Calculated properties

compound, space group, theory, result
Ca8Pd2Sb, C2/m, r²SCAN, volume of the unit cell (Z = 2) 686.2 Å³
MnO, Cmc2₁, GGA-PBEsol, cell volume 95.75 Å³; number of atoms in the cell 8; volume per atom 11.97 Å³
BiRhO₃, Cmcm, SCAN, unit cell volume (20 atoms) 243.0 Å³
Al₃N₂Sb, P3m1, TPSS, volume of the conventional unit cell 91.94 Å³; number of atoms in the cell 6
η-Ta₂N₃, Pnma, r²SCAN, unit cell volume (Z = 4) 199.0 Å³
YSeF, P4/nmm, r²SCAN+D3(BJ)-ATM, cell volume V 105.2 Å³; number of formula units Z 2
Hg₂Ge₂AsP₃, C2, r²SCANh, cell volume V 366.2 Å³; number of formula units Z 2; volume per atom 22.89 Å³
Ba₆MgZnO₈, R32, MACE-MPA-0 (machine-learned potential), volume of the unit cell (hexagonal axes) 937.5 Å³; number of atoms in the cell 48; volume per atom 19.53 Å³
chalcopyrite CuBSe2, I-42d, rVV10, unit-cell volume 283.2 Å³; number of atoms in the cell 16
Ti₂MoRu, Fm3̄m, vdW-DF-C09, conventional cell volume 235.8 Å³; number of formula units Z 4; volume per atom 14.74 Å³
SbNbO₄, Pnna, MACE-MPA-0 (machine-learned potential), volume of the conventional unit cell 350.5 Å³; number of formula units Z 4
NpOI, P4/nmm, LDA+U, volume of the conventional unit cell (6 atoms) 142.8 Å³
Ca₃RuFe₂O₉, P4/mmm, SevenNet-0 (machine-learned potential), unit cell volume (15 atoms) 176.1 Å³; volume per atom 11.74 Å³
Sc2TiIn, P4/mmm, PET-OMat-S (machine-learned potential), unit cell volume 86.90 Å³; number of formula units Z 1; volume per atom 21.73 Å³
Zr₃Fe₂Rh, P4/mmm, GGA-PBEsol, volume of the unit cell (6 atoms) 96.02 Å³
CsBiSTe, R3m, GGA-PBEsol, "volume of the conventional unit cell (hexagonal axes, 12 atoms) 411.9 Å³"
ZrNb2N3, P4/nmm, HISS, volume of the unit cell 131.2 Å³; number of atoms in the cell 12; volume per atom 10.93 Å³
Ca₇SnGe₁₆O₄₀, C2, HSE, volume of the conventional unit cell 1475 Å³; number of formula units Z 2
Pb₅S₂I₆, C2/m, PBE+D3, volume of the conventional unit cell 918.6 Å³; number of atoms in the cell 26
Mo₂WPt₆Cu₃, Cmmm, PET-OMat-S (machine-learned potential), volume of the conventional unit cell 351.0 Å³; number of formula units Z 2
Pr₂Ir₃Al₉, Cmcm, r²SCAN, unit cell volume (Z = 4) 963.8 Å³
Tl₂TeI₆, Fm3̄m, GGA-PBEsol, unit cell volume 1425 Å³; number of atoms in the cell 36
DyRhIn₅, P4/mmm, r²SCAN, volume of the conventional unit cell (Z = 1) 159.0 Å³; volume per atom 22.72 Å³
MnPd₄Cu₄, I4/mmm, MACE-MPA-0 (machine-learned potential), unit cell volume 249.5 Å³; number of formula units Z 2